Computed values

According to DFT (r2SCAN), Sr2Ge3O8 (C2/m) has an E_above_hull of 51 meV atom⁻¹, an E_coh of 5.23 eV per atom and a calculated density of 5.27 g/cm³. According to DFT (r2SCAN), CrNi on amorphous HfO2 (remark: a learned potential made the glass; this method failed a lab check: effective work function on HfO₂) has an eWF of 4.203 eV. At the hybrid DFT (HSE06) level, PbCd2MnCl8 (lead cadmium manganese chloride) (P2/m) shows a theoretical Eg^dir of 4.05 eV and a theoretical band gap including spin-orbit coupling of 4.03 eV. At the PBEsol+DMFT level, Mo_W in intermetallic WZn6 (Fm-3m) (1 out of 4) shows a highest long-lived on-site d-electron moment in the paramagnetic (PM) phase of 0.404 μB and a largest unscreened (instantaneous) d-shell local moment of 1.710 μB.